Simulation summary

Task: estimate the r2SCAN with HSE06 band edges result for Pd on Te's site in BaPdTeO6 (P312).
Answer: Franck-Condon shift d_FC for capture of a hole by a center of charge -1 0.40 eV, ⟨ħω⟩ (h⁺ capture, initial q = -1) 49 meV and Huang–Rhys factor (lower bound) for hole capture in the -1 charge state 8.1

Q: What does r2SCAN with HSE06 band edges give for Pd_La in LaPdSbO6 (P312)?
A: The lattice relaxation energy for electron capture by the 0 charge state is 0.43 eV, the ⟨ħω⟩ (e⁻ capture, initial q = 0) is 51 meV and the Huang–Rhys factor (lower bound) for electron capture in the 0 charge state is 8.4.

Task: estimate the DD-RSH-CAM result for Ru_Zn in ZnSe (zinc selenide).
Answer: Franck-Condon shift d_FC for capture of a hole by a center of charge -1 0.30 eV, ⟨ħω⟩ (h⁺ capture, initial q = -1) 25 meV, Huang–Rhys factor (lower bound) for hole capture in the -1 charge state 12.1 and FWHM at 300 K of the luminescence from hole capture by a centre of charge -1 0.30 eV

Task: estimate the r2SCAN with HSE06 band edges result for V_Ir in IrPTe (Pbca) (remark: further charges may be stable).
Answer: Franck-Condon shift d_FC for capture of a hole by a center of charge -1 0.11 eV, ⟨ħω⟩ (h⁺ capture, initial q = -1) 29 meV and Huang–Rhys factor (lower bound) for hole capture in the -1 charge state 3.7

Q: What does r2SCAN+rVV10 with HSE06 band edges give for La_i in La3SbS6 (Cmc2_1) (remark: further charges may be stable)?
A: The lattice relaxation energy for electron capture by the +3 charge state is 0.68 eV and the emission linewidth at 300 K for electron capture by the +3 charge state is 0.45 eV.

Q: What does r2SCAN with HSE06 band edges give for V_Ru in pyrite-type RuS2 (Pa-3)?
A: The Franck-Condon shift d_FC for capture of a hole by a center of charge -1 is 0.07 eV and the FWHM at 300 K of the luminescence from hole capture by a centre of charge -1 is 0.14 eV.

Task: estimate the r2SCAN with HSE06 band edges result for Ag_Cd in Ag2CdO4 (silver cadmium oxide) (I4_1/a).
Answer: lattice relaxation energy for electron capture by the +1 charge state 0.24 eV, ⟨ħω⟩ (e⁻ capture, initial q = +1) 35 meV and Huang–Rhys factor (lower bound) for electron capture in the +1 charge state 6.9

Task: estimate the r2SCAN with HSE06 band edges result for Si vacancy in Cu2MgSiS4 (Pmn21).
Answer: Franck-Condon shift d_FC for capture of a hole by a center of charge -2 0.11 eV and FWHM at 300 K of the luminescence from hole capture by a centre of charge -2 0.18 eV